Calculated properties

1. CrWSb2 (space group P-3m1): DFT (PBEsol) (remark: another spin order may be lower) net magnetic moment 3.72 μB/formula unit
2. triclinic Ba7Fe16N32SnSr16 (space group P1): DFT (r2SCAN) net moment per formula unit 0.00 μB
3. trigonal NiO6TeTi (space group P-31c): r2SCAN+U magnetic moment 0.00 μB/formula unit
4. monoclinic AgSbTe (space group C2/m): r2SCANh magnetic moment 0.00 μB per formula unit